Computed values

Calculations on hexagonal ZnIr (space group P-6m2, no. 187) with r²SCAN yield a total magnetic moment of 0.00 μB per formula unit.
With r²SCAN, we obtain for Ca3Au2Cd3 (space group P-62m) a total magnetic moment of 0.00 μB per formula unit.
Calculations on cubic Al3Co4Si (space group Im-3m, no. 229) with r²SCAN yield a total magnetic moment of 0.00 μB per formula unit.
Calculations on monoclinic Cu12CaSr5Si6Se24 (space group C2, no. 5) with r2SCANh yield a total magnetic moment of 0.00 μB per formula unit.
With r²SCAN, we obtain for rhombohedral K2Ge4O7 (space group R-3m, no. 166) a total magnetic moment of 0.00 μB per formula unit.
With r2SCANh, we obtain for Rb3Cu2O5 (space group Cmcm) (remark: the magnetic order is undecided) a total magnetic moment of 1.0 μB per formula unit.
Calculations on Sr2ZrVO6 (space group P4/mmm) with PBEsol (remark: another spin order may be lower) yield a total magnetic moment of 1.00 μB per formula unit.
With r²SCAN, we obtain for tetragonal CuCeOTe (space group P4/nmm, no. 129) (remark: another spin order may be lower) a total magnetic moment of 1.0 μB per formula unit.
With r²SCAN, we obtain for half-Heusler HfPdSn (space group F-43m) a total magnetic moment of 0.00 μB per formula unit.
Calculations on PrTiGe (space group P4/nmm) with TASK (remark: other calculations of this phase find no net moment) yield a total magnetic moment of 4.96 μB per formula unit.
Calculations on ScCr2C2 (space group Fddd) with PBE yield a total magnetic moment of 0.00 μB per formula unit.
With r²SCAN, we obtain for tetragonal Pt4CaSi2 (space group P42/mnm, no. 136) a total magnetic moment of 0.00 μB per formula unit.
Calculations on tetragonal Ni2SrF6 (space group I-42m, no. 121) with r2SCAN+U yield a total magnetic moment of 0.00 μB per formula unit.
Calculations on tetragonal Ga2Co2SrB (space group P4/mmm, no. 123) with r²SCAN yield a total magnetic moment of 0.00 μB per formula unit.
With r2SCAN+rVV10, we obtain for rhombohedral ScGeO2N (space group R3m, no. 160) a total magnetic moment of 0.00 μB per formula unit.
Calculations on MnFeCo3PtNi2 (space group P2/m) with HSE06 (remark: another spin order may be lower) yield a total magnetic moment of 14.87 μB per formula unit.
With r2SCAN+rVV10, we obtain for trigonal Sn3Hg3K4F18 (space group P-3, no. 147) a total magnetic moment of 0.00 μB per formula unit.
With HSE06, we obtain for γ-C2S a total magnetic moment of 0.00 μB per formula unit.
With r2SCAN+U+rVV10, we obtain for monoclinic Cr2AuSbO4 (space group C2/m, no. 12) a total magnetic moment of 0.00 μB per formula unit.
Calculations on Sc2ZnIn2 (space group Amm2) with r²SCAN yield a total magnetic moment of 0.70 μB per formula unit.
With B3LYP, we obtain for green phase Gd211 (remark: in its own antiferromagnetic order) a total magnetic moment of 0.00 μB per formula unit.
Calculations on Li2NiF4 (space group P2) with r²SCAN (remark: the magnetic order is undecided) yield a total magnetic moment of 1.20 μB per formula unit.
Calculations on monoclinic MnBaAs2O8 (space group C2/m, no. 12) with PBEsol+U (remark: not the ground state) yield a total magnetic moment of 3.0 μB per formula unit.
Calculations on CdZnTe2 (space group R3m) with HSE06+D3 yield a total magnetic moment of 0.00 μB per formula unit.
With r²SCAN, we obtain for cubic ZrSc3N4 (space group Pm-3m, no. 221) a total magnetic moment of 0.00 μB per formula unit.
With r2SCAN+rVV10, we obtain for tetragonal TlKI4 (space group I4mm, no. 107) a total magnetic moment of 0.00 μB per formula unit.
Calculations on monoclinic Ta2Nd2O7Cl2 (space group C2/m, no. 12) with r²SCAN (remark: 4f moments left out) yield a total magnetic moment of 0.00 μB per formula unit.
With r²SCAN, we obtain for Fe7PtMnNi5 (space group P4mm) (remark: another spin order may be lower) a total magnetic moment of 26.52 μB per formula unit.
With PBE, we obtain for hexagonal lutetium manganite (space group P63cm, no. 185) a total magnetic moment of 1.33 μB per formula unit.
Calculations on rhombohedral TiSnB2O6 (space group R3, no. 146) with r²SCAN yield a total magnetic moment of 0.00 μB per formula unit.
With r²SCAN, we obtain for trigonal Ga2Rb2Sb2O7 (space group P-3m1, no. 164) a total magnetic moment of 0.00 μB per formula unit.
Calculations on Sb8Se3 (space group R-3m) with r2SCAN+rVV10 yield a total magnetic moment of 0.00 μB per formula unit.